Calculated properties

Crystal & Symmetry & Method & Result \\
\hline
PbGeSi14 & P-42m & PBE & unit-cell volume (Z = 1) 346.1 Å³ \\
MoSSe & R3m & r²SCAN+D3(BJ) & cell volume (hexagonal axes, Z = 6) 344.2 Å³ \\
AgAl6 & I4/mmm & r2SCAN & unit cell volume 225.5 Å³; number of formula units Z 2 \\
CsCoMnCl6 & C2 & r²SCAN+U+rVV10 & cell volume V 530.1 Å³; number of formula units Z 2 \\